First-principles data

Compound, Space group, Theory, Result
LiNbO2, R3m, r2SCAN, E_hull 26 meV per atom; cohesive energy of the solid 6.00 eV/atom; ρ 5.69 g cm⁻³
C12H14N2O8S2, P21/c, r2SCAN+rVV10, E_hull 301 meV per atom; cohesive energy of the solid 4.69 eV/atom; ρ 1.75 g cm⁻³
C8H4O8Pb2, P-1, r2SCAN+rVV10, E_hull 159 meV per atom; cohesive energy of the solid 5.37 eV/atom; ρ 4.50 g cm⁻³; formation energy E_f calculated with spin–orbit coupling (SOC) -0.796 eV/atom
AgMg2AlS4, I-42m, r2SCAN, E_hull 9 meV per atom; cohesive energy of the solid 4.00 eV/atom; ρ 2.94 g cm⁻³
TiNbSbO6, P-1, r2SCAN, E_hull 7 meV per atom; cohesive energy of the solid 6.05 eV/atom; ρ 5.37 g cm⁻³; formation energy E_f calculated with spin–orbit coupling (SOC) -2.633 eV/atom
RbInVCl6, P-31c, r2SCAN+U+rVV10, E_hull 13 meV per atom; ρ 2.92 g cm⁻³
BaLa8Ir4, C2/m, r2SCAN, E_hull 6 meV per atom; cohesive energy of the solid 5.39 eV/atom; ρ 7.15 g cm⁻³; formation energy E_f calculated with spin–orbit coupling (SOC) -0.600 eV/atom
ThAgAsO, P4/nmm, r2SCAN, E_hull 0.0 meV per atom; cohesive energy of the solid 5.68 eV/atom; ρ 9.75 g cm⁻³; formation energy E_f calculated with spin–orbit coupling (SOC) -2.046 eV/atom